DFT results

[r2SCAN meta-GGA] In4Ga2Bi intermetallic (Cmmm, orthorhombic): spectral reflectance R(λ) at 450 nm = 84 %, spectral reflectance R(λ) at 550 nm = 82 %, spectral reflectance R(λ) at 633 nm = 80 %, spectral reflectance R(λ) at 650 nm = 80 %
[r2SCAN meta-GGA] CaCu12 intermetallic (I4/mmm, tetragonal): spectral reflectance R(λ) at 450 nm = 57 %, spectral reflectance R(λ) at 550 nm = 61 %, spectral reflectance R(λ) at 633 nm = 69 %, spectral reflectance R(λ) at 650 nm = 71 %
[r2SCAN meta-GGA] CaAgAl2 intermetallic (R-3m, rhombohedral): spectral reflectance R(λ) at 450 nm = 58 %, spectral reflectance R(λ) at 550 nm = 61 %, spectral reflectance R(λ) at 633 nm = 63 %, spectral reflectance R(λ) at 650 nm = 63 %
[r2SCAN meta-GGA] Pd5Se2 (C2/c): spectral reflectance R(λ) at 450 nm = 45 %, spectral reflectance R(λ) at 550 nm = 48 %, spectral reflectance R(λ) at 633 nm = 53 %, spectral reflectance R(λ) at 650 nm = 54 %
[r2SCAN meta-GGA] ordered Sr0.5Ca0.5YIn2 (R-3m, rhombohedral): spectral reflectance R(λ) at 450 nm = 65 %, spectral reflectance R(λ) at 550 nm = 64 %, spectral reflectance R(λ) at 633 nm = 59 %, spectral reflectance R(λ) at 650 nm = 58 %
[r2SCAN meta-GGA] La2Ni4CuAs3 (lanthanum nickel copper arsenide) (P-4m2, tetragonal): spectral reflectance R(λ) at 450 nm = 44 %, spectral reflectance R(λ) at 550 nm = 43 %, spectral reflectance R(λ) at 633 nm = 47 %, spectral reflectance R(λ) at 650 nm = 48 %
[r2SCAN meta-GGA] La3NiGa5 intermetallic (P-62m, hexagonal): spectral reflectance R(λ) at 450 nm = 57 %, spectral reflectance R(λ) at 550 nm = 58 %, spectral reflectance R(λ) at 633 nm = 59 %, spectral reflectance R(λ) at 650 nm = 59 %
[r2SCAN meta-GGA] Sr3Pt4Al4 (I-43m): spectral reflectance R(λ) at 450 nm = 43 %, spectral reflectance R(λ) at 550 nm = 63 %, spectral reflectance R(λ) at 633 nm = 56 %, spectral reflectance R(λ) at 650 nm = 54 %
[r2SCAN meta-GGA] Ba4Pd3 intermetallic (R-3m, rhombohedral): spectral reflectance R(λ) at 450 nm = 40 %, spectral reflectance R(λ) at 550 nm = 44 %, spectral reflectance R(λ) at 633 nm = 46 %, spectral reflectance R(λ) at 650 nm = 45 %
[r2SCAN meta-GGA] Mn4GaGeC2 (P-6m2, hexagonal): spectral reflectance R(λ) at 450 nm = 47 %, spectral reflectance R(λ) at 550 nm = 53 %, spectral reflectance R(λ) at 633 nm = 53 %, spectral reflectance R(λ) at 650 nm = 52 %
[r2SCAN meta-GGA] BaRhAl4 intermetallic (Pmma, orthorhombic): spectral reflectance R(λ) at 450 nm = 51 %, spectral reflectance R(λ) at 550 nm = 49 %, spectral reflectance R(λ) at 633 nm = 47 %, spectral reflectance R(λ) at 650 nm = 48 %
[r2SCAN meta-GGA] Cr2CoNi intermetallic (Pmmm, orthorhombic): spectral reflectance R(λ) at 450 nm = 67 %, spectral reflectance R(λ) at 550 nm = 62 %, spectral reflectance R(λ) at 633 nm = 57 %, spectral reflectance R(λ) at 650 nm = 55 %
[r2SCAN meta-GGA] La4ZrN5 (I4): spectral reflectance R(λ) at 450 nm = 25 %, spectral reflectance R(λ) at 550 nm = 23 %, spectral reflectance R(λ) at 633 nm = 21 %, spectral reflectance R(λ) at 650 nm = 20 %
[r2SCAN meta-GGA] TaV3C2As2 (P3m1, trigonal): spectral reflectance R(λ) at 450 nm = 43 %, spectral reflectance R(λ) at 550 nm = 52 %, spectral reflectance R(λ) at 633 nm = 55 %, spectral reflectance R(λ) at 650 nm = 55 %
[r²SCAN+rVV10] La6CuSe5 (lanthanum copper selenide) (C2/m, monoclinic): spectral reflectance R(λ) at 450 nm = 22 %, spectral reflectance R(λ) at 550 nm = 14 %, spectral reflectance R(λ) at 633 nm = 44 %, spectral reflectance R(λ) at 650 nm = 47 %
[r2SCAN meta-GGA] Zr2CP (R-3m, rhombohedral): spectral reflectance R(λ) at 450 nm = 41 %, spectral reflectance R(λ) at 550 nm = 41 %, spectral reflectance R(λ) at 633 nm = 42 %, spectral reflectance R(λ) at 650 nm = 41 %